Formula	Symmetry	Theory	Remark	Result
Ba2AuZn3Ge4	P-4m2	r2SCAN meta-GGA	-	energy of formation -0.44 eV per atom
MnPbGe2Cl8	P-1, no. 2	r2SCAN+U+rVV10	-	energy of formation -1.14 eV per atom
BiIn2AgS2	I-4m2, no. 119	MACE-MPA-0 (machine-learned potential)	-	energy of formation -0.24 eV per atom
MAX-phase GaTa2C	-	r2SCAN meta-GGA	-	net moment 0.00 μB per atom
RuV3Hf2	P63/mmc, no. 194	r2SCAN meta-GGA	-	mean Bader basin volume (Hf) 15.3 Å³; mean Bader basin volume (V) 14.3 Å³; mean Bader basin volume (Ru) 23.2 Å³
AgY5S4	C2/m, no. 12	r2SCAN meta-GGA	metallic, and in good metals electrons carry most of the heat	bulk over shear modulus 1.89; longitudinal sound speed 5.35 km/s; transverse sound speed 2.98 km/s; mean sound speed 3.32 km/s; Debye temperature 352 K; minimum lattice thermal conductivity 0.80 W/(m K)
NbZrO4	Cmmm, no. 65	r2SCAN meta-GGA	-	calculated least direct gap 0.43 eV
RuTiYO6	P2/c, no. 13	HSE06, of the electrons alone, at long wavelengths	-	refractive index 2.308; birefringence 0.428
NbRu5Ga4	P4/mmm	r2SCAN meta-GGA	-	hydrostatic bulk modulus 228 GPa
Y2GeWO8	I-4	r2SCAN meta-GGA	-	gap slope with pressure 11.6 meV/GPa; calculated gap slope with log volume -1.79 eV; calculated least direct gap slope with log volume -2.56 eV; hydrostatic bulk modulus 154 GPa
CsO3	P21/c	r2SCAN meta-GGA	without LO-TO splitting	top optical phonon 1083 cm⁻¹
OsCu2TlCl8	P-1, no. 2	r2SCAN+rVV10	-	energy of formation -0.80 eV per atom
CsRb2I3	P-3m1	PET-OMAD-S (machine-learned potential)	-	elastic constant C44 7.87 GPa; Poisson's ratio (Hill average) 0.301; longitudinal speed of sound in a polycrystal 2.049 km/s; transverse speed of sound in a polycrystal 1.093 km/s; elastic Debye temperature 98.23 K
BaCaPd4In2	P-6m2	r2SCAN meta-GGA	-	resistivity times mean free path along worst axis 34.7 ×10⁻¹⁶ Ω m²
Tl2O	R-3m, no. 166	r2SCAN+rVV10	-	exfoliation energy 23.1 meV/Å²; exfoliation energy 82 meV/atom; layer ionisation energy 5.07 eV
TaBi3O7	P-1, no. 2	a fit to the RPA's screening (on r2SCAN's bands)	-	inverse range of the screening 1.30 Å⁻¹
CeSiO4	I41/amd	r2SCAN meta-GGA	-	isochoric specific heat at 298 K 0.456 J/(g K)
Sn7Ag2Ba3	Cmmm, no. 65	r2SCAN meta-GGA	-	unscreened plasma energy of free electrons 3.27 eV; least unscreened plasma energy over polarisations 2.07 eV; lowest plasmon 11.22 eV; plasmonic quality −ε1/ε2 at 633 nm 0.35; sunlight absorbed by an opaque piece 36 %; daylight through a 10 nm film 29 %
MgSr3Ge2O8	C2/c, no. 15	r2SCAN meta-GGA	-	mean phonon frequency (Sr) 129 cm-1; mean phonon frequency (Mg) 317 cm-1; mean phonon frequency (Ge) 306 cm-1; mean phonon frequency (O) 415 cm-1
CaSr5As4	Immm, no. 71	r2SCAN+rVV10	-	states at the Fermi level per eV per atom of its element (Sr 4d) 0.004; states at the Fermi level per eV per atom of its element (Ca 3d) 0.002; states at the Fermi level per eV per atom of its element (As 4s) 0.001; states at the Fermi level per eV per atom of its element (As 4p) 0.036
H2Hg2O3	P-3m1, no. 164	rVV10	-	lowest optical phonon at the zone centre (negative if imaginary) -159.5 cm⁻¹
PdIr2Fe3	P4/mmm, no. 123	r2SCAN with spin–orbit coupling	-	magnetic anisotropy constant -4.41 MJ/m³; magnetic anisotropy energy -0.74 meV per magnetic atom
Co2ScC	P6222, no. 180	DFT-LDA	doubtful: it includes the strain energy of another functional's geometry	energy of formation -0.46 eV per atom
MoZr2Ti	Fm-3m, no. 225	GGA-PBEsol	-	elastic constant C44 19.62 GPa; Poisson's ratio (Hill average) 0.424; longitudinal speed of sound in a polycrystal 4.662 km/s; transverse speed of sound in a polycrystal 1.697 km/s; elastic Debye temperature 216.7 K